Simulation summary

pyrochlore holmium titanate by DFT (r2SCAN) => unit cell volume 1016 Å³, number of formula units Z 8, volume per atom 11.55 Å³
tetragonal Cr2EuKO6 [P4/mmm] by DFT (r2SCAN) => unit cell volume 108.8 Å³, number of formula units Z 1, volume per atom 10.88 Å³
rhombohedral AuBi2Ga [R3m] by optB88-vdW => unit-cell volume (hexagonal axes, Z = 3) 409.6 Å³
CaNiF5 [C2/c] by r2SCAN+U => volume of the unit cell 381.9 Å³, number of formula units Z 4
vacancy-ordered double perovskite rubidium hexabromoplatinate [Fm-3m] by DFT (PBEsol) => cell volume (Z = 4) 1119 Å³, volume per atom 31.09 Å³
hexagonal AuBa4Pt2Zn [P-6m2] by DFT (PBEsol) => unit cell volume 297.9 Å³, number of formula units Z 1
monoclinic Au3BiTe4 [C2/m] by PET-OMAD-S (machine-learned potential) => conventional cell volume 418.1 Å³, number of atoms in the cell 16
AlIn2GaN4 [P-42m] by PBE+D3 => unit cell volume 106.4 Å³, number of formula units Z 1
monoclinic Ni2RhSe6 [C2/m] by r2SCAN+rVV10 => unit cell volume (18 atoms) 333.5 Å³
tetragonal AgDySb2 [P4/nmm] by PET-OMat-S (machine-learned potential) => cell volume V (Z = 2) 196.4 Å³
orthorhombic MoN2V [Pmm2] by MACE-MPA-0 (machine-learned potential) => volume of the unit cell 37.54 Å³, number of atoms in the cell 4
orthorhombic GeNNi2Sr2 [Immm] by DFT (r2SCAN) => unit cell volume 229.4 Å³, number of formula units Z 2